Simulation summary

HSE06 predicts that monoclinic Tc2FeNaO8 (C2/m) has a sizes of the largest moments within atomic spheres (Fe) of 3.48 μB and a sizes of the largest moments within atomic spheres (Tc) of 0.20 μB.